Computed values

* TiPt5Zn4 [P4/mmm]: DFT-r2SCAN mean Bader charge on titanium atoms 1.49 e, mean Bader charge on platinum atoms -0.82 e, mean Bader charge on zinc atoms 0.65 e
* RbK4CuAs2 [R-3m], lattice fixed to that of RbK4CuSb2: DFT-r2SCAN (remark: doubtful) directional harmonic mean hole mass ⟨1/mh*⟩⁻¹ 1.139 m_0
* skutterudite IrAs3: r2SCAN shifted to the HSE06 gap refractive index in the long-wavelength limit 3.88, electronic contribution to the dielectric constant 15.1, index of refraction n for 589 nm light 4.36, photon energy hν at the 1 per micron onset of direct absorption 0.87 eV, calculated excess of the optical onset over the energy gap 0.12 eV, photon energy hν at the 10 per micron onset of direct absorption 2.28 eV
* ZnCN2 [I-42d], C 1s core-level photoemission: DFT-HSE06 core-level binding energy referenced to the VBM 284.54 eV
* BaGeF6(01-12)/BaSnO3(110) interface: r2SCAN+rVV10 with HSE06 band edges hole barrier from BaGeF6 into BaSnO3 -2.88 eV, electron barrier from BaSnO3 into BaGeF6 3.09 eV
* SrIn3Al [I4mm]: DFT-r2SCAN interband part of Im ε(ω) at a photon energy of 3 eV 16, interband part of Im ε(ω) at a photon energy of 5 eV 3.6
* NaHf6O2(CN2)3F15 [P-6m2]: DFT-r2SCAN mean atomic volume 16 Å3/atom
* CaSc4Cu5 [P4/mmm]: DFT-r2SCAN plasma frequency ωp 4.43 eV, root mean square (RMS) electron velocity on the Fermi surface 4.68 ×10⁵ m/s, product of resistivity and mean free path 12.2 ×10⁻¹⁶ Ω m², lowest plasma frequency ωp 3.06 eV, maximum plasma energy ħω_p 4.97 eV, ρ × λ (best axis) 10.0 ×10⁻¹⁶ Ω m²
* K2S3 [Cmc21]: r2SCAN+rVV10 electron DOS mass mde 0.96 m_0, effective density of states for electrons at room temperature 2.4e+19 cm⁻³, splitting between the lowest and second-lowest conduction bands 1.09 eV, valence-band hole effective mass 3.6 m_0, density-of-states mass md* for holes 5.8 m_0, NV (300 K) 3.5e+20 cm⁻³
* Sr8Y3Cu8GaNb4O32 [Imm2]: r2SCAN+U maximum local moment m_max 0.61 μB, μ_0M_s 0.00 T, lowest energy among non-FM spin configurations, referenced to FM -147 meV per magnetic atom
* Mg30CoTiO32 [P4/mmm]: r2SCAN+U zz component of the Co electric-field-gradient tensor in its principal axis system 3.52 ×10²¹ V/m², EFG asymmetry parameter η at the Co site 0.00, modulus of the cobalt nuclear quadrupole coupling e²Qq/h 35.7 MHz, Co NQR frequency ν_NQR (highest line) 7.66 MHz, zz component of the Ti electric-field-gradient tensor in its principal axis system 2.30 ×10²¹ V/m², EFG asymmetry parameter η at the Ti site 0.00
* NbSe2I2 [C2/m]: r2SCAN+rVV10 shifted to the HSE06 gap calculated excess of the optical onset over the energy gap 0.14 eV, photon energy hν at the 10 per micron onset of direct absorption 2.79 eV, α_direct at λ = 589 nm 1.9 per μm, theoretical maximum power conversion efficiency of a 0.5 μm thick solar cell from direct absorption 21.0 %
* Mn2SiC [P63/mmc], j: 0.48, double counting: fixed, bands: pbesol, kelvin: 600: PBEsol+DMFT at 600 K with J = 0.48 eV and a fixed double counting magnetic-ion contribution to the states at the poorer edge of the DMFT gap (0 if there is no gap or a wide band sets it) 0.00 %
* Cr2Rh2C, (10-11)-oriented film, ~9 Å thick, indexed on the ordered crystal's axes, outermost Cr replaced by Mo: r2SCAN-L N(E) within ~0.2 eV of EF 1.008 states/eV per atom
* Yb2ZnOsO6 [C2/m]: DFT-r2SCAN shortest Os–O distance 1.97 angstrom, shortest Zn–O distance 2.03 angstrom, shortest Yb–O distance 2.24 angstrom
* LuCoH6 [R-3m], biaxially strained by +2.25% in the (0001) plane: DFT-PBEsol calculated min. direct gap 1.787 eV
* amorphous Ga2O3, interstitial H, mean over sites: DFT-HSE06 (remark: this method failed its lab check; a learned potential made the glass; often metastable) transition level ε(+1/−1) measured from the VBM 3.88 eV, transition level ε(+1/−1) measured down from the CBM -0.13 eV
* Ge2In2Te5 [P-3m1]: rVV10 lowest ω_opt(Γ) (< 0 if imaginary) 26.27 1/cm
* Cs2NbClI5 [I4mm], neutral vacancy on the chlorine sublattice, 36-atom supercell, elemental reference states: DFT (LDA) (remark: doubtful: it includes the strain energy of another functional's geometry) E_f 2.8 eV
* LiBeN [P21/c], aluminum-on-beryllium substitution: r2SCAN with HSE06 band edges zero-phonon line (ZPL) for hole capture at q = 0 2.93 eV, E_rel (h⁺ capture at q = 0) 1.04 eV, mean phonon energy Eph for capture of a hole by the 0 charge state 73 meV, HR factor S, lower limit (h⁺ capture, charge state 0) 14.2, classical activation energy for non-radiative capture of a hole by the defect with charge 0 0.86 eV, peak photon energy emitted if hole capture by the 0 charge state is radiative 1.89 eV
* Ca3Mg2Zn7 [R-3m]: DFT-r2SCAN reflectance at 450 nm 65 %, reflectance at 550 nm 73 %, reflectance at 633 nm 73 %, reflectance at 650 nm 75 %
* Na3MnH6 [R-3]: revTPSS calculated band-gap energy 0.0 eV
* ScNbNi2Sn2 [R3m]: r2SCAN + spin-orbit coupling (remark: The undoped crystal's own electrons and holes change the coefficient by 10 μV/K or more up to 10¹⁹ per cm³ at 600 K and up to 10²⁰ at 900 K, and the second set's often at heavier doping and lower temperature too. Those values, of which some even have their sign reversed, hang on the gap, and on giving electrons and holes the same relaxation time. HSE06 gives these bands a gap of 0.60 eV) intrinsic Seebeck coefficient at room temperature -277 μV/K, intrinsic Seebeck coefficient at 600 K -187 μV/K, intrinsic Seebeck coefficient at 900 K -140 μV/K
* TiWPtAl3 [Amm2]: PET-OMat-S (machine-learned potential) lowest ω_opt(Γ) (< 0 if imaginary) 103.5 1/cm
* CdNi [R-3m]: DFT-r2SCAN N(E) within ~0.2 eV of EF 0.834 states/eV per atom, orientationally averaged unscreened plasma frequency 4.641 eV, free-carrier plasma energy in the ab plane 4.508 eV, intraband plasma energy for polarisation parallel to the c axis 4.895 eV, ⟨ρλ⟩ (orientational average) 9.010 10⁻¹⁶ Ω m², (ρλ)_ab 8.970 10⁻¹⁶ Ω m²
* Ba3(SH)4S [P-3m1]: r2SCAN+rVV10 average electron effective mass 0.94 m_0
* BeAuVO4 [I-4]: DFT (LDA) (remark: without LO-TO splitting) ω_max(Γ) 864 1/cm
* MgCu2O4 [I41/amd], neutral hydrogen interstitial, calculated in a cell of 28 atoms: HISS calculated HOMO-LUMO gap 1.427 eV, total magnetization of the cell 1 μB, highest spin magnetic moment among all atomic sites 0.747 μB
* C24H20Cl2N4 [P-1]: r2SCAN+rVV10 electron effective mass me* at 6° from c 1.1 m_0, effective mass of electrons at an angle of 8° to the crystallographic b axis 4.7 m_0, me* at 8° from the (100) plane normal 10 m_0
* Hf3Zr2Nb2N7 [R3m], tin-on-hafnium substitution (site 2 of 3), with 11.1% tin: DFT-PBEsol (remark: doubtful: the cells may differ in a second way, such as a distortion that only some of them made, so their differences needn't come from the stated change) N(E) within ~0.4 eV of EF 0.330 states/eV per atom
* Rb2WBr5Cl [Fmm2]: DFT-HSE06 calculated band-gap energy 1.2 eV
* Sr2ZnHfSe5 [Cmc21]: r2SCAN+rVV10 B/G 1.74, longitudinal sound velocity vL 3.79 km/s, vt 2.16 km/s, average sound speed v_avg 2.40 km/s, Debye temperature 244 K, minimum lattice contribution to the thermal conductivity 0.52 W/(m·K)